First-principles data

crystal & symmetry & system & functional & remark & result \\
\hline
AuSn₂Se & R3̄m, rhombohedral & - & r2SCAN+rVV10 & - & width of the hyperbolic frequency range 0.00 eV; mean imaginary part of the interband dielectric function from 800 to 2500 nm 41 \\
Cs₂Al₂P₂S & C2/m, monoclinic & +2% biaxial strain in the (001) plane, other dimensions held & TASK & - & calculated energy gap 2.99 eV \\
Ni5GaB & P4/mmm & - & r2SCAN meta-GGA & - & unscreened free-electron (Drude) plasma energy 4.25 eV; smallest principal value of unscreened ħω_p 4.07 eV; lowest plasmon energy 17.55 eV; quasi-static Q_LSPR (−ε_1/ε_2) at 633 nm 0.27; absorptance averaged over the solar spectrum in the opaque limit 37 %; light transmittance τ_v of a 10 nm layer 18 % \\
Nb₂P₄O₁₅ & P2₁, monoclinic & O self-interstitial (Oᵢ) & r2SCAN with HSE06 band edges & further charges may be stable & trap level E_t − E_v (3+/1+) 1.06 eV; trap depth E_c − E_t (3+/1+) 4.28 eV; trap level E_t − E_v (1+/0) 2.24 eV; trap depth E_c − E_t (1+/0) 3.10 eV; trap level E_t − E_v (0/2-) 3.39 eV; trap depth E_c − E_t (0/2-) 1.95 eV \\